When the potassium scandium molybdenum oxide K₃Sc₂MoO₆ [C2/m] is calculated with hybrid DFT (HSE06), the calculated energy gap is 2.93 eV.